1. Ag₂Ru₂O₇ [C2/m, no. 12]: DFT (r2SCAN) total spin moment 0.00 μB per formula unit
2. K₈Sb₂O₉ [C2/m, no. 12]: DFT (r2SCAN) magnetic moment 0.00 μB/formula unit
3. H₁₂CuSiN₂O₆ [P1̄, no. 2]: hybrid DFT (HSE06) (remark: another spin order may be lower) total spin moment 1.00 μB/formula unit
4. Rb₂FeF₅ [P4/mmm, no. 123]: LDA+U total magnetic moment 0.00 μB per formula unit